Calculated properties

With r2SCAN+rVV10, we obtain for Nb2Se3 in C2/m an intensity reflection coefficient at 450 nm of 30 %, an intensity reflection coefficient at 550 nm of 35 %, an intensity reflection coefficient at 633 nm of 41 % and an intensity reflection coefficient at 650 nm of 41 %.